Simulation summary

With r²SCAN shifted to the HSE06 gap, we obtain for cubic Ag3CuSe2 in I4_132, #214 a linear absorption coefficient (direct transitions, 589 nm) of 24 per μm and a photovoltaic efficiency limit of a 0.5 μm film from direct optical transitions of 15.2 %. With HSE06 hybrid DFT, we obtain for hexagonal MnGa2Al6 in P-62m, #189 (P-62m order with 0% unlike pairs) a density of states within about 0.4 eV of the Fermi energy of 0.255 states/eV per atom. Calculations on tetragonal Mg2RhCuSb2(111) in P-4m2, #115 with r2SCAN meta-GGA yield a γ_surf of 1.01 J/m². Calculations on triclinic C8H4F4N2O in P-1, #2 with r²SCAN+rVV10 yield an occupation n_2p per C atom of 2.4, a carbon 2p band centre (filled states only, valence band top at zero) of -6.25 eV, an occupation n_1s per H atom of 0.6, a hydrogen 1s band centre (filled states only, valence band top at zero) of -6.25 eV, an occupation n_2p per O atom of 4.7 and an oxygen 2p band centre (filled states only, valence band top at zero) of -3.79 eV. Calculations on rhombohedral TlPrIn2I6 in R3, #146 with r²SCAN+rVV10 yield a ΔE(VB1–VB2) of 0.35 eV. Calculations on BaHfTe3 in R-3c with MACE-MPA-0 (machine-learned potential) yield a ΔHf of -1.13 eV/atom. Calculations on holes in CuAlTeSe in Cc with r²SCAN+SOC yield a (PF/τ)_max (300 K) of 9.3 ×10¹⁰ W/(m K² s), a (PF/τ)_max (600 K) of 30 ×10¹⁰ W/(m K² s) and a (PF/τ)_max (900 K) of 49 ×10¹⁰ W/(m K² s). With HSE06+SOC, we obtain for KMgSb in P4/nmm an intrinsic Seebeck coefficient along the a axis at 900 K of -387 μV/K and a Seebeck coefficient along c at zero doping and T = 900 K of -1039 μV/K.